First-principles data

- Ag5Al7 (Amm2, No. 38): r²SCAN reflectivity for light of wavelength 450 nm 74 %, reflectivity for light of wavelength 550 nm 77 %, reflectivity for light of wavelength 633 nm 77 %, reflectivity for light of wavelength 650 nm 78 %
- HfNi2Si2 (I4/mmm, No. 139), at 20 GPa: HSE (remark: without LO-TO splitting) maximum zone-center phonon frequency (no LO-TO splitting) 588 cm-1
- Ca4PNSe (Cmcm, No. 63): HSE06+SOC Seebeck coefficient at zero doping and 900 K with 1/τ(E) ∝ DOS(E) -654 μV K⁻¹
- Sc3SnB (Pm-3m, No. 221), holes: r2SCAN+SOC (remark: The undoped crystal's own electrons and holes change the coefficient by 10 μV/K or more up to 10²¹ per cm³ at 300 K, up to 10²¹ at 600 K and up to 10²¹ at 900 K, and the second set's often at heavier doping and lower temperature too. Those values hang on the overlap, and on giving electrons and holes the same relaxation time. r2SCAN can close a real gap. HSE06 gives these bands no gap) 300 K Seebeck coefficient when doped to 1e+18 carriers per cubic centimeter 36 μV K⁻¹, 300 K Seebeck coefficient when doped to 1e+19 carriers per cubic centimeter 37 μV K⁻¹, 300 K Seebeck coefficient when doped to 1e+20 carriers per cubic centimeter 37 μV K⁻¹, 300 K Seebeck coefficient when doped to 1e+21 carriers per cubic centimeter 25 μV K⁻¹
- alpha-quartz-type GaAsO4 (P3121, No. 152), neutral missing oxygen atom, O-rich: r²SCAN ΔE_f 2.9 eV
- MnGe2Se4 (Cc): r²SCAN ρ 4.54 g/cm3, energy relative to competing phases 76 meV/atom, crystal binding energy relative to isolated atoms 3.41 eV atom⁻¹
- Y3Ge4(114) (Cmcm, No. 63): r²SCAN workfunction 3.6 eV
- Ba10CaY4Cu15O35 (P-1, No. 2): r²SCAN formation energy -2.0 eV atom⁻¹